DFT results

In2TaNbO8 [No. 3] by HSE06@PBE → calculated minimum direct band gap 5.480 eV
ordered Cd0.5Hg0.5O [No. 166] by PBEsol (remark: doubtful) → calculated minimum direct band gap 0.439 eV